Calculations on Cu3Si4 in I4/mmm, No. 139 with PBEsol yield a lowest ω_opt(Γ) (< 0 if imaginary) of 48.97 cm-1.
Calculations on Sn(CH3)2(SCN)2 in Pmmn, No. 59 with r2SCAN+rVV10 shifted to the HSE06 gap yield an E_onset (direct absorption, α = 1/μm) of 5.07 eV, a calculated optical absorption onset relative to Eg of 0.14 eV, an E_onset (direct absorption, α = 10/μm) of 5.16 eV, a direct absorption coefficient at 589 nm of 0.00 per μm and a maximum theoretical PV efficiency for a 0.5-micrometer-thick absorber (direct absorption only) of 0.0 %.
Calculations on TlMnFe2Cl8 in P1, No. 1 with r2SCAN+U+rVV10 yield a hull distance of 59 meV per atom, a crystallographic density Dx of 3.42 g/cm^3 and a formation enthalpy with spin-orbit coupling of -1.198 eV per atom.
With HSE06, we obtain for BiSbTe3 in P21/m, No. 11 a calculated E_gap of 0.66 eV.